Crystal & Space group & Method & Volume of the unit cell [Å³] & Number of formula units Z \\
\hline
PtNiS2Br2 & P-3m1, #164 & r²SCAN+rVV10 & 127.1 & 1 \\